Computed values

- zinc selenide (110) [F-43m] covered by indium(101) [I4/mmm]: r2SCAN+rVV10 shortest film–substrate distance 2.66 Å, interface dipole -0.81 eV